formula; space group; system; theory; result
CrB2; P63/mmc; double counting: fixed, bands: r2scan, kelvin: 300; r2SCAN+DMFT at 300 K with a fixed double counting; magnetic ions' share of the states at the poorer edge of the gap by DMFT, taken as 0 if there is no gap or a wide band sets it 0.00 %
Eu2P3N7; P-42_1m, tetragonal; -; r2SCAN; "resistivity times mean free path along worst axis 259 ×10⁻¹⁶ Ω m²; spin polarisation of current 100 %"
TiCrGe; I4/mmm, tetragonal; -; r2SCAN; "field gradient Vzz (Ti) -1.63 ×10²¹ V/m²; field gradient's asymmetry (Ti) 0.00; quadrupole coupling size (Ti) 9.74 MHz; highest NQR line (Ti) 2.09 MHz; field gradient Vzz (Cr) -1.04 ×10²¹ V/m²; field gradient's asymmetry (Cr) 0.13"
h-boron nitride; P6_3/mmc, hexagonal; substitutional Mn impurity at the B site; DD-RSH-CAM; "zero phonon line (hole capture at charge -1) 3.46 eV; relaxation energy (hole capture at charge -1) 0.50 eV; mean phonon energy (hole capture at charge -1) 119 meV; lower bound on the Huang Rhys factor (hole capture at charge -1) 4.2; classical barrier to nonradiative capture (hole capture at charge -1) 4.35 eV; emission peak if radiative (hole capture at charge -1) 2.96 eV"